{"formula": "ordered Cd0.6Hg0.4S0.6Te0.4", "sg": "I-4m2, no. 119", "xc": "PBEsol", "volume [Å³/atom]": 29}
{"formula": "Ca2Ni3Ga9", "sg": "C2/c", "xc": "r2SCAN", "calculated band gap [eV]": 0.0}
{"formula": "Sr2Au7Ga", "sg": "P-4m2, no. 115", "xc": "r2SCAN", "states at the Fermi level per eV per atom of its element (Sr 4d)": 0.36, "states at the Fermi level per eV per atom of its element (Au 5d)": 0.10, "states at the Fermi level per eV per atom of its element (Ga 4s)": 0.10, "states at the Fermi level per eV per atom of its element (Ga 4p)": 0.68}
{"formula": "CdGeP2", "sg": "Cm, no. 8", "xc": "r2SCAN-L", "remark": "doubtful: it includes the strain energy of another functional's geometry", "energy relative to the I-42d order [meV/atom]": 156.9}
{"formula": "Al(NO3)3", "sg": "P-3c1, no. 165", "xc": "r2SCAN", "calculated least direct gap [eV]": 4.23}
{"formula": "CS2", "sg": "C2/c, no. 15", "xc": "r2SCAN+D3(BJ)", "lowest optical phonon at the zone centre (negative if imaginary) [cm⁻¹]": 57.08}
{"formula": "NaBaSc(BO3)2", "sg": "R-3, no. 148", "xc": "r2SCAN", "mean phonon frequency (Na) [cm-1]": 151, "mean phonon frequency (Ba) [cm-1]": 107, "mean phonon frequency (Sc) [cm-1]": 293, "mean phonon frequency (B) [cm-1]": 898, "mean phonon frequency (O) [cm-1]": 461}
{"formula": "Ga3Se", "sg": "R-3m, no. 166", "xc": "r2SCAN+rVV10", "volume [Å³/atom]": 20}